* Al₃Ga₂CuCe₃ [P6̄2m, hexagonal]: GGA-PBE magnetic moment 0.00 μB per formula unit
* Ni₄Co [I4/mmm, tetragonal]: DFT-LDA net moment per formula unit 3.9 μB
* IrNaKBr₆ [P312, trigonal]: r2SCAN+rVV10 total spin moment 1.00 μB/formula unit
* PtPdCo₃Fe₂ [Cm, monoclinic]: r2SCAN meta-GGA (remark: another spin order may be lower) total magnetic moment 12.07 μB/formula unit
* Sn₂Co₃Sb [P4/mmm, tetragonal]: r2SCAN meta-GGA (remark: another spin order may be lower) total magnetic moment 3.46 μB per formula unit
* WRb₃O₄F [I4/mcm, tetragonal]: r2SCAN meta-GGA magnetic moment 0.00 μB/formula unit
* URh2Si2 [Fmmm]: r2SCAN meta-GGA net magnetic moment 0.00 μB per formula unit
* Ni₃Pt [R3̄m, rhombohedral]: PBEsol+SOC total magnetization per formula unit 2.11 Bohr magnetons
* In₇V₂C [R3̄m, rhombohedral]: r2SCAN meta-GGA (remark: the magnetic order is undecided) total spin moment per formula unit 0.00 μB
* Cs2CuSbSe4 [Fddd]: r2SCAN+rVV10 net magnetic moment 0.00 μB per formula unit
* LuMgF5 [P212121]: r2SCAN meta-GGA net magnetic moment 0.00 μB per formula unit
* CsVS2 [I4122]: r2SCAN+rVV10 total magnetic moment 2.0 μB/formula unit
* CoCl2 [Fd-3m]: r2SCAN+U total magnetic moment 3.0 μB per formula unit
* MgGeF₆ [R3̄, rhombohedral]: r2SCAN+rVV10 magnetic moment 0.00 μB per formula unit
* ScYSi₃ [Pmmn, orthorhombic]: r2SCAN meta-GGA magnetic moment 0.00 μB per formula unit
* Ni3Ir3B5 [Cmcm]: r2SCAN meta-GGA net magnetic moment 0.00 μB/formula unit